First-principles data

formula	symmetry	functional	remark	magnetic moment [μB/formula unit]
Ag2WO4	Cm	HSE06	-	0.00
PaPtSn	F-43m	r2SCAN	the magnetic order is undecided	1.00
N₃Sc₂Zr	Immm	r2SCAN	-	0.00
FrNiO₂	C2/m	r2SCAN+U	-	0.00
Th3Pd5-type Er₃Si₅	-	r2SCAN+rVV10	4f moments left out	0.00
B₈Ca₂₃O₂₄PtSb₈	P-6m2	r2SCANh	-	0.00
CdFePt₂	P4/mmm	r2SCAN	-	0.00
NaMn3O6	C2/m	r2SCAN+rVV10	-	8.0